At the PBE0 level, HgGeO₃ (R3̄c, no. 167) shows a unit cell volume (hexagonal axes) of 318.8 Å³ and a number of formula units Z of 6. According to r²SCAN, hexagonal YAlO3 (P63/mmc) has a volume of the conventional unit cell of 117.5 Å³, a number of formula units Z of 2 and a volume per atom of 11.75 Å³. At the SevenNet-l3i5 (machine-learned potential) level, NiCoB₂ (P2₁/m, no. 11) shows a conventional cell volume of 63.59 Å³ and a number of formula units Z of 2. According to GGA-PBEsol, PtRh₃ (Pmm2, no. 25) has a volume of the conventional unit cell of 55.79 Å³ and a number of atoms in the cell of 4. At the SevenNet-0 (machine-learned potential) level, alpha-CW₂ (P3̄m1, no. 164) shows a volume of the conventional unit cell of 38.20 Å³ and a number of formula units Z of 1. At the GGA-PBE level, YGa₆ (Pm3̄m, no. 221) shows a conventional cell volume of 210.9 Å³ and a number of atoms in the cell of 7. At the r²SCAN level, Na₃O(N₃) (I4/mcm, no. 140) shows a unit-cell volume of 394.2 Å³, a number of formula units Z of 4 and a volume per atom of 14.08 Å³. At the SevenNet-l3i5 (machine-learned potential) level, Ta₂NbN₃ (P3, no. 143) shows a unit cell volume of 139.8 Å³ and a number of formula units Z of 2. According to r²SCAN, BaGa₄O₇ (P6₃/m, no. 176) has a unit cell volume (Z = 2) of 306.5 Å³. According to HSE06+D3, HgF (I4/mmm) has a conventional cell volume of 153.5 Å³ and a number of atoms in the cell of 8. According to r²SCAN, InGa₂AlBi₂Sb₂ (R3m, no. 160) has a unit cell volume (hexagonal axes) of 771.1 Å³ and a number of atoms in the cell of 24. According to PBE+U, Pb2HfTiO6 (P4mm) has a conventional cell volume of 139.2 Å³ and a number of atoms in the cell of 10. According to r2SCAN+D3(BJ)-ATM, Na₂HfF₆ (P6̄2m, no. 189) has a unit cell volume of 98.75 Å³, a number of formula units Z of 1 and a volume per atom of 10.97 Å³. According to PET-MAD-S 1.6 (machine-learned potential), Zn₄SbAs (P4mm, no. 99) has a unit cell volume of 113.0 Å³ and a number of formula units Z of 1. According to GGA-PBEsol, hexagonal diamond (C) has a unit cell volume of 22.45 Å³ and a number of atoms in the cell of 4. At the GGA-PBE level, ScTaO4 (Cmmm) shows a conventional cell volume (Z = 2) of 146.3 Å³ and a volume per atom of 12.19 Å³. According to PET-OMAD-S (machine-learned potential), Nb₅Ru (C2/m, no. 12) has a cell volume of 201.6 Å³ and a number of atoms in the cell of 12. According to PBE+D3(BJ), HfTiCl₈ (P2, no. 3) has a unit cell volume (10 atoms) of 260.4 Å³. At the rev-vdW-DF2 level, Ge₂Al₂Te₅ (P3̄m1, no. 164) shows a unit cell volume (9 atoms) of 245.1 Å³. At the r2SCAN+rVV10 level, Cs2PbNp2Se6 (C2/m) shows a unit-cell volume of 789.4 Å³ and a number of formula units Z of 2. At the GGA-PBEsol level, GaIn₂AlN₄ (I4/mmm, no. 139) shows a unit-cell volume of 174.7 Å³, a number of formula units Z of 2 and a volume per atom of 10.92 Å³. At the SevenNet-l3i5 (machine-learned potential) level, Ce₂NOCl (P3m1, no. 156) shows a unit cell volume (Z = 1) of 98.07 Å³. According to GGA-PBE, tau-boride Ta₂Co₂₁B₆ has a unit cell volume of 1161 Å³ and a number of atoms in the cell of 116. At the r²SCAN level, LiN₃ (R3̄m, no. 166) shows a cell volume (hexagonal axes, Z = 3) of 129.5 Å³.